formula & space group & method & volume of the conventional unit cell (6 atoms) [Å³] \\
\hline
NiCu$_{2}$ & I4/mmm, no. 139 & HSEsol & 65.55 \\